DFT results

formula  space group  theory  remark  net moment [μB/formula unit]
LaCu2O4  I41/a  DFT-PBE  -  0.00
CdZn3Se4  P-43m  DFT-r2SCAN  -  0.00
AcRhSi3  Cmcm  DFT-r2SCAN  -  0.00
Rb3Co2Nb3O12  P-62m  PBE+U  -  0.00
GdTa2V2C5  R-3m  DFT-r2SCAN  -  0.00
Ti27CuP16  Cm  DFT-r2SCAN  -  1.30
Mn6ZnSnC2  P4/mmm  WC  another spin order may be lower  8.09
HfTi3Ge7TcF32  Cm  r2SCAN+rVV10  the magnetic order is undecided  5.00
RaPb4WO8  I-4  DFT-r2SCAN  -  0.00
AgScHfSe4  Imma  DFT-HSE06  -  0.00
Ta2FeCoPt4  Cmmm  DFT-HSE06  another spin order may be lower  4.52
FeTa3S6  P6_322  r2SCAN+rVV10  -  0.00
LiLaCdTeO6  Pc  HSEsol  -  0.00
12R-Cs2NaFeF6  -  r2SCAN+U  the magnetic order is undecided  0.00
β-gallium selenide  -  r2SCAN+rVV10  -  0.00
Ti3Se2S4  P3m1  r2SCAN+D4  -  0.00
Pd3Ti2Te4  Cm  DFT-PBEsol  -  0.00
K2NaGaP2  Ibam  DFT-r2SCAN  -  0.00
Zn3Ge2As4P2H4  I-42d  r2SCANh  -  0.00
Pt3In2  Pmma  DFT-r2SCAN  -  0.00
(H3O)AlF4  C2/m  r2SCAN+rVV10  -  0.00
Zr2VAl3  P6_3/mmc  DFT-r2SCAN  -  0.00
TaNbZn4Ga2  P4/mmm  DFT-r2SCAN  -  0.00
Rb2OsO4  C2/m  DFT-PBE  -  0.00